Calculated properties

TiIrPtGa (I$\bar{4}$m2) was studied in r2SCAN meta-GGA, where its Fermi-level DOS projected onto Ti 3d orbitals (per eV per Ti atom) equals 0.22, its Fermi-level DOS projected onto Ir 5d orbitals (per eV per Ir atom) equals 0.055, its Fermi-level DOS projected onto Pt 5d orbitals (per eV per Pt atom) equals 0.066, its Fermi-level DOS projected onto Ga 4s orbitals (per eV per Ga atom) equals 0.003 and its Fermi-level DOS projected onto Ga 4p orbitals (per eV per Ga atom) equals 0.062.

Mg$_{5}$Cu$_{3}$ (P4/mmm) was studied in r2SCAN meta-GGA, where its Fermi-level DOS projected onto Cu 3d orbitals (per eV per Cu atom) equals 0.045.